At the r2SCAN's bands fitted to HSE06's (without spin-orbit coupling) level, BiGa2S4 in P4/nnc (temperature: 600, bands: hse06, doping: 19) shows an input band gap at the HSE06 level (below zero for overlapping bands) of 3.29 eV.